DFT results

At the r2SCAN+rVV10 level, Pbca HfO2(010) on P21 HfZrO4(001) [ferroelectric hafnia (100)] shows a work of interfacial separation of 3.72 J/m2, a minimum interfacial distance of 2.04 Å and an interface dipole of -0.33 eV.
At the r2SCAN meta-GGA level, Mg$_4$B$_6$O$_{12}$S (space group I$\bar{4}$3m) (at 600 K) shows a force from third-order IFCs as % of that from second-order IFCs at classical thermal displacements of 16, a percentage of the inverse lifetime of heat-carrying phonons due to four-phonon collisions of 8 and a coherences' conductivity κ$_C$ as a percentage of total lattice thermal conductivity of 12.
According to r2SCAN meta-GGA, Sr3CaAl8 (space group P3m1) has a reflectance at 450 nm of 57 %, a reflectance at 550 nm of 56 %, a reflectance at 633 nm of 57 % and a reflectance at 650 nm of 58 %.
At the r2SCAN meta-GGA level, Pd7Ag5 (space group Pmm2) shows a per-atom electron population of the occupied Pd(4d) states of 9.4, a barycentre of the filled part of the Pd 4d band referenced to the Fermi energy of -2.13 eV, a per-atom electron population of the occupied Ag(4d) states of 9.9 and a barycentre of the filled part of the Ag 4d band referenced to the Fermi energy of -4.33 eV.
At the r2SCAN+U level, FeRb$_2$F$_4$ (space group I4/mmm) shows a ratio of bulk modulus to shear modulus of 2.38, a speed of sound (longitudinal) of 4.04 km/s, a sound velocity v$_T$ (shear mode) of 2.10 km/s, a mean sound speed of 2.35 km/s, a T$_D$ of 270 K and a minimum lattice thermal conductivity of 0.68 W/m·K.
According to r2SCAN meta-GGA, Al$_2$Ir$_2$MnHf$_2$Mg (space group P$\bar{4}$m2) has a calculated energy gap of 0.00 eV.
According to r2SCAN meta-GGA, AgSiP (space group R3m) has a r2SCAN E$_g$ w/o SOC of 1.05 eV.
According to r2SCAN meta-GGA, AlCuSiSe$_4$ (space group I$\bar{4}$) has a root-mean-square displacement of copper along the c axis at 298 K of 0.124 Å, a u$_{rms}$,⊥c(Cu, 298 K) of 0.130 Å, a root-mean-square displacement of aluminum along the c axis at 298 K of 0.101 Å, a u$_{rms}$,⊥c(Al, 298 K) of 0.097 Å, a root-mean-square displacement of silicon along the c axis at 298 K of 0.089 Å and a u$_{rms}$,⊥c(Si, 298 K) of 0.097 Å.